compound; symmetry; theory; result
Sc6SnS4; Cmcm; r2SCAN; "Sn-site V_zz -5.94 ×10²¹ V/m²; Sn-site field-gradient asymmetry parameter 0.84"
trigonal Ac₃Al₅O₁₄Sn; P321; r2SCAN; "Ac-site V_zz 22.3 ×10²¹ V/m²; Ac-site field-gradient asymmetry parameter 0.04; Sn-site V_zz -3.60 ×10²¹ V/m²; Sn-site field-gradient asymmetry parameter 0.00"
monoclinic CCoF₅O₃Sr₂; P2₁/c; r2SCAN+U; "Co-site V_zz -1.86 ×10²¹ V/m²; Co-site field-gradient asymmetry parameter 0.27; Co quadrupolar coupling constant C_Q (absolute value) 18.9 MHz; max. NQR freq. (Co) 4.01 MHz; C-site V_zz 2.94 ×10²¹ V/m²; C-site field-gradient asymmetry parameter 0.15"
triclinic S₃Sb₃Se; P1̄; r2SCAN+rVV10; "Se-site V_zz -35.9 ×10²¹ V/m²; Se-site field-gradient asymmetry parameter 0.25"
Mg2IrGa3; P63/mmc; r2SCAN; "Mg-site V_zz 0.94 ×10²¹ V/m²; Mg-site field-gradient asymmetry parameter 0.00; Mg quadrupolar coupling constant C_Q (absolute value) 4.54 MHz; max. NQR freq. (Mg) 1.36 MHz; Ga-site V_zz -7.77 ×10²¹ V/m²; Ga-site field-gradient asymmetry parameter 0.69"
CoZnSn; Pnma; r2SCAN; "Co-site V_zz -2.22 ×10²¹ V/m²; Co-site field-gradient asymmetry parameter 0.39; Co quadrupolar coupling constant C_Q (absolute value) 22.5 MHz; max. NQR freq. (Co) 4.75 MHz; Zn-site V_zz 7.18 ×10²¹ V/m²; Zn-site field-gradient asymmetry parameter 0.80"
monoclinic Cu₅Mg; C2/m; r2SCAN; "Mg-site V_zz -0.19 ×10²¹ V/m²; Mg-site field-gradient asymmetry parameter 0.58; Mg quadrupolar coupling constant C_Q (absolute value) 0.915 MHz; max. NQR freq. (Mg) 0.259 MHz"
tetragonal BCo₂NiY; P4/mmm; r2SCAN; "Ni-site V_zz -1.94 ×10²¹ V/m²; Ni-site field-gradient asymmetry parameter 0.20; Ni quadrupolar coupling constant C_Q (absolute value) 7.61 MHz; max. NQR freq. (Ni) 3.83 MHz; B-site V_zz -0.12 ×10²¹ V/m²; B-site field-gradient asymmetry parameter 0.95"
monoclinic BO₅TiY; C2/c; r2SCAN; "B-site V_zz 0.11 ×10²¹ V/m²; B-site field-gradient asymmetry parameter 0.26; B quadrupolar coupling constant C_Q (absolute value) 0.108 MHz; max. NQR freq. (B) 0.055 MHz"
trigonal AlO₆SbSn; P3̄1c; r2SCAN; "Al-site V_zz 0.38 ×10²¹ V/m²; Al-site field-gradient asymmetry parameter 0.00; Al quadrupolar coupling constant C_Q (absolute value) 1.34 MHz; max. NQR freq. (Al) 0.402 MHz; Sn-site V_zz -1.01 ×10²¹ V/m²; Sn-site field-gradient asymmetry parameter 0.00"
Mn2HfSe4; P4122; r2SCAN; "Hf-site V_zz 2.27 ×10²¹ V/m²; Hf-site field-gradient asymmetry parameter 0.55; Hf quadrupolar coupling constant C_Q (absolute value) 185 MHz; max. NQR freq. (Hf) 38.4 MHz"
cubic Al₂Rh; Fd3̄m; r2SCAN; "Rh-site V_zz -1.94 ×10²¹ V/m²; Rh-site field-gradient asymmetry parameter 0.00"